Simulation summary

At the DFT (r2SCAN) level, Na₂CdHfO₄ (space group P2/m) shows an avg. Bader vol. (Na) of 8.1 Å³, an avg. Bader vol. (Cd) of 14.5 Å³, an avg. Bader vol. (Hf) of 10.1 Å³ and an avg. Bader vol. (O) of 15.0 Å³.

According to r2SCAN+rVV10, Cs₂SiOSe₂ (space group C2/m) has an avg. Bader vol. (Cs) of 40.0 Å³, an avg. Bader vol. (Si) of 5.6 Å³, an avg. Bader vol. (O) of 20.0 Å³ and an avg. Bader vol. (Se) of 44.3 Å³.

At the r2SCAN+U level, Fr₂TlCoF₆ (space group Immm) shows an avg. Bader vol. (Fr) of 37.4 Å³, an avg. Bader vol. (Tl) of 26.5 Å³, an avg. Bader vol. (Co) of 7.2 Å³ and an avg. Bader vol. (F) of 14.9 Å³.

According to DFT (r2SCAN), Mg2Ge (space group Pnma) has an avg. Bader vol. (Mg) of 7.1 Å³ and an avg. Bader vol. (Ge) of 45.6 Å³.

According to r2SCAN+rVV10, Tl₅Sb₂Br₁₂ (space group C2/m) has an avg. Bader vol. (Tl) of 31.3 Å³, an avg. Bader vol. (Sb) of 20.4 Å³ and an avg. Bader vol. (Br) of 37.0 Å³.

According to DFT (r2SCAN), Ti₃MoNi (space group Cmcm) has an avg. Bader vol. (Ti) of 11.8 Å³, an avg. Bader vol. (Mo) of 21.3 Å³ and an avg. Bader vol. (Ni) of 17.5 Å³.

According to r2SCAN+rVV10, Sr₂InBiP (space group P2₁/m) has an avg. Bader vol. (Sr) of 21.8 Å³, an avg. Bader vol. (In) of 31.7 Å³, an avg. Bader vol. (Bi) of 53.7 Å³ and an avg. Bader vol. (P) of 37.9 Å³.

According to DFT (r2SCAN), La₂AgZn₄Si₃ (space group P4̄m2) has an avg. Bader vol. (La) of 22.1 Å³, an avg. Bader vol. (Ag) of 20.4 Å³, an avg. Bader vol. (Zn) of 15.3 Å³ and an avg. Bader vol. (Si) of 21.2 Å³.

At the r2SCAN+U level, bixbyite-type Fe₂O₃ shows an avg. Bader vol. (Fe) of 7.9 Å³ and an avg. Bader vol. (O) of 12.2 Å³.

According to DFT (r2SCAN), HoAlO₃ (space group Pnma) has an avg. Bader vol. (Ho) of 12.2 Å³, an avg. Bader vol. (Al) of 3.1 Å³ and an avg. Bader vol. (O) of 11.7 Å³.

According to DFT (r2SCAN), BaRhZnIn₂ (space group P4/mmm) has an avg. Bader vol. (Ba) of 29.6 Å³, an avg. Bader vol. (Rh) of 23.1 Å³, an avg. Bader vol. (Zn) of 22.1 Å³ and an avg. Bader vol. (In) of 28.2 Å³.

At the r2SCAN+rVV10 level, La₈SnSb₃Te₄ (space group R3̄m) shows an avg. Bader vol. (La) of 24.8 Å³, an avg. Bader vol. (Sn) of 44.5 Å³, an avg. Bader vol. (Sb) of 44.3 Å³ and an avg. Bader vol. (Te) of 44.1 Å³.

At the DFT (r2SCAN) level, Ti₈CoAg₃ (space group P4/mmm) shows an avg. Bader vol. (Ti) of 13.8 Å³, an avg. Bader vol. (Co) of 17.7 Å³ and an avg. Bader vol. (Ag) of 22.0 Å³.

According to DFT (r2SCAN), CaFeRuGe₂ (space group I4̄m2) has an avg. Bader vol. (Ca) of 13.2 Å³, an avg. Bader vol. (Fe) of 13.5 Å³, an avg. Bader vol. (Ru) of 20.0 Å³ and an avg. Bader vol. (Ge) of 20.2 Å³.

According to DFT (r2SCAN), PtSbAs (space group P21/c) has an avg. Bader vol. (Pt) of 21.4 Å³, an avg. Bader vol. (Sb) of 22.4 Å³ and an avg. Bader vol. (As) of 19.8 Å³.

According to DFT (r2SCAN), PdInGa2 (space group Cmcm) has an avg. Bader vol. (Pd) of 19.5 Å³, an avg. Bader vol. (In) of 19.2 Å³ and an avg. Bader vol. (Ga) of 16.8 Å³.

According to DFT (r2SCAN), Nb₂PtAu (space group Cmmm) has an avg. Bader vol. (Nb) of 13.9 Å³, an avg. Bader vol. (Pt) of 19.8 Å³ and an avg. Bader vol. (Au) of 19.2 Å³.

At the DFT (r2SCAN) level, Mg4RhGa (space group C2/c) shows an avg. Bader vol. (Mg) of 8.6 Å³, an avg. Bader vol. (Rh) of 38.8 Å³ and an avg. Bader vol. (Ga) of 47.1 Å³.

At the DFT (r2SCAN) level, Zr₄Co₃Ge (space group Pm) shows an avg. Bader vol. (Zr) of 14.9 Å³, an avg. Bader vol. (Co) of 18.5 Å³ and an avg. Bader vol. (Ge) of 21.9 Å³.

At the DFT (r2SCAN) level, Dion–Jacobson RbBiNb₂O₇ shows an avg. Bader vol. (Rb) of 26.8 Å³, an avg. Bader vol. (Bi) of 16.9 Å³, an avg. Bader vol. (Nb) of 9.6 Å³ and an avg. Bader vol. (O) of 14.8 Å³.

At the DFT (r2SCAN) level, Y3Ag2Al7 (space group R-3m) shows an avg. Bader vol. (Y) of 17.0 Å³, an avg. Bader vol. (Ag) of 24.9 Å³ and an avg. Bader vol. (Al) of 18.8 Å³.

According to r2SCAN+rVV10, C₃₂H₂₂CuN₈O₄S₄ (space group P1) has an avg. Bader vol. (Cu) of 13.8 Å³, an avg. Bader vol. (C) of 10.1 Å³, an avg. Bader vol. (O) of 16.1 Å³, an avg. Bader vol. (N) of 15.5 Å³, an avg. Bader vol. (H) of 5.9 Å³ and an avg. Bader vol. (S) of 28.5 Å³.